Calculated properties

We ran DFT-r2SCAN on Sc4Pt2CuZn (R-3m) and found that its energy above hull is 2 meV/atom, its cohesive energy is 4.97 eV/atom, its states at Fermi level is 0.55 per eV per atom, its unenhanced Sommerfeld coefficient is 10.40 mJ/(mol K²), its density is 8.23 g/cm³ and its formation energy with spin-orbit coupling is -0.861 eV/atom.

When Ti3Se5Te (P31m) is calculated with PBEsol+DMFT, the electronic heat capacity coefficient γ is 6.858 mJ/(mol K²).

When SrAt2 (#164) is calculated with r²SCAN+rVV10, the vibrational entropy (50 K) is 50.7 J/(mol K), the vibrational entropy (100 K) is 93.3 J/(mol K), the vibrational entropy (200 K) is 142.5 J/(mol K), the vibrational entropy (298 K) is 171.9 J/(mol K), the vibrational entropy (600 K) is 223.8 J/(mol K) and the vibrational entropy (1000 K) is 261.9 J/(mol K).

When Zn2YLaGe2 (#194) is calculated with DFT-r2SCAN, the energy above hull is 33 meV/atom, the cohesive energy is 3.90 eV/atom, the states at Fermi level is 0.42 per eV per atom, the unenhanced Sommerfeld coefficient is 5.94 mJ/(mol K²) and the density is 6.44 g/cm³.

We ran PBEsol+DMFT on Ni4InCo (#6) and found that its electronic heat capacity coefficient γ is 92.22 mJ/(mol K²).

We ran PBEsol+DMFT on NiNa2O2 (#164) and found that its electronic heat capacity coefficient γ is 19.060 mJ/(mol K²).

We ran PBEsol+DMFT on Pd2LaAs2 (#69) and found that its electronic heat capacity coefficient γ is 3.540 mJ/(mol K²). Measurements on Pd2LaAs2 (ThCr2Si2 type, collapsed tetragonal, I4/mmm) find a Sommerfeld coefficient of 5.55 mJ/(mol K²) (specific heat).

When chalcopyrite-type CuPN2 is calculated with DFT-PBEsol, the lowest optical phonon at the zone centre (negative if imaginary) is 118.7 cm⁻¹, the mean linear thermal expansion coefficient at 300 K is 6.543 10⁻⁶/K, the mean Grüneisen parameter at 300 K is 1.563, the heat capacity at constant pressure at 300 K is 65.04 J/(mol K) and the entropy at 298.15 K is 63.36 J/(mol K).

When AgCu4Pd3 (#139) is calculated with DFT-r2SCAN, the energy above hull is 13 meV/atom, the cohesive energy is 3.94 eV/atom, the states at Fermi level is 0.23 per eV per atom, the unenhanced Sommerfeld coefficient is 4.40 mJ/(mol K²) and the density is 10.5 g/cm³.

We ran r²SCAN, quasi-harmonic to first order, at constant pressure, with the electrons' part, if any on Nb2ThCaO8 (#5) and found that its heat capacity at constant pressure at 300 K by r2SCAN is 236 J/(mol K).

When RhMnSe2 (#25) is calculated with r²SCAN+rVV10, the energy above hull is 244 meV/atom, the cohesive energy is 4.11 eV/atom, the states at Fermi level is 0.74 per eV per atom, the unenhanced Sommerfeld coefficient is 7.00 mJ/(mol K²) and the density is 6.38 g/cm³.

When Fe6CoPt5 (Immm) is calculated with DFT-r2SCAN, the energy above hull is 41 meV/atom, the cohesive energy is 5.37 eV/atom, the states at Fermi level is 0.72 per eV per atom, the unenhanced Sommerfeld coefficient is 20.3 mJ/(mol K²), the density is 13.97 g/cm³ and the formation energy with spin-orbit coupling is -0.268 eV/atom.